AgSnInSe3 in Cmcm; r2SCAN+rVV10; unit cell volume (24 atoms) 594.2 Å³; volume per atom 24.76 Å³